Calculated properties

At the SevenNet-0 (machine-learned potential) level, FeAl5 in P-62m shows a volume of 14 Å³/atom.

According to r²SCAN, SmPt2Cu3 in P6/mmm has a volume of 16 Å³/atom.

At the MACE-MPA-0 (machine-learned potential) level, Tl2Au2Se3S in Amm2 shows a volume of 30 Å³/atom.

At the r²SCAN+rVV10 level, dicesium manganese tetrachloride in I4/mmm (remark: not the ground state) shows a volume of 31 Å³/atom.

According to r²SCAN, GaAl2BN4 in P21 has a volume of 10 Å³/atom.

According to r²SCAN, YFe2Ga3 in Cmcm has a volume of 17 Å³/atom.

According to HSE06, In2GaAlP4 in P3m1 (under 6 GPa) has a volume of 22 Å³/atom.

According to rev-vdW-DF2, SnTeS4 in P2/m has a volume of 24 Å³/atom.

According to PET-MAD-S 1.6 (machine-learned potential), Cu3AuAg2Zn8 in Pm (under 5 GPa) (remark: doubtful: the cells may differ in a second way, such as a distortion that only some of them made, so their differences needn't come from the stated change) has a volume of 14 Å³/atom.

At the r²SCAN level, Ag6ZnGa in P-6m2 (under 6 GPa) shows a volume of 16 Å³/atom.

According to r²SCAN, Sc2Ir3Al in P63/mmc has a volume of 16 Å³/atom.

According to r²SCAN, CaPdAs in I41md has a volume of 21 Å³/atom.

According to rev-vdW-DF2, Ca3Zn2Ga in P4/mmm ((100) in-plane biaxial strain of +1%) has a volume of 24 Å³/atom.

At the r²SCAN level, Ba4IrSn in C2/c shows a volume of 40 Å³/atom.

According to r²SCAN, Na2Cr2O7·2H2O in P21 has a volume of 12 Å³/atom.

According to PBEsol, Sr6SbAs2Br3 in C2/m has a volume of 33 Å³/atom.